## Tl2Zn3TcF12 in R-3m
r2SCAN meta-GGA results
Curie Weiss temperature: -0.63 K

## V14FeRu in P4/mmm
r2SCAN meta-GGA results
Curie Weiss temperature: -20 K

## Li5V(PO4)2F2 in P2_1/c
r2SCAN+U results
Curie Weiss temperature: -1.2 K

## Ga2V3O8 in C2/c
r2SCAN+U results
Curie Weiss temperature: -84 K